Calculated properties

Calculations on a neutral interstitial B atom (B(i)) in Sb3Te2S (space group #164) (48-site supercell, all Δμ = 0 relative to the elemental phases) with HSE06+D3(BJ) (remark: doubtful: it includes the strain energy of another functional's geometry) yield an E_form of 2.24 eV.

Calculations on MgZn15O16 (space group #8) with r2SCANh yield a density ρ of 5.57 g cm⁻³ and a decomposition energy (negative if stable) of 6 meV atom⁻¹.

With HSE06, we obtain for Ca2Cr2O7 (space group #2) a magnitude of the largest Cr magnetic moment within atomic spheres of 0.83 μ_B and a magnitude of the largest O magnetic moment within atomic spheres of 0.10 μ_B.

Calculations on In2V2O7(010) surface (space group #12) with r2SCAN yield an E_vac − E_VBM of 5.08 eV.